Computed values

- monoclinic HfO2 (P21/c), Si on Hf's site next to interstitial N: DFT (r2SCAN) charge-state transition level (+3/+5) referenced to the VBM -0.32 eV, charge-state transition level (+2/+3) referenced to the VBM 0.72 eV, charge-state transition level (+1/+2) referenced to the VBM 1.50 eV, charge-state transition level (-1/+1) referenced to the VBM 1.82 eV
- α-quartz SiO2 (P3_221), Li(i)-Zr(Si) associate: DFT (r2SCAN) (remark: the host may rearrange around Zr_Si–Li_i(-1)) charge-state transition level (-1/0) referenced to the VBM 5.41 eV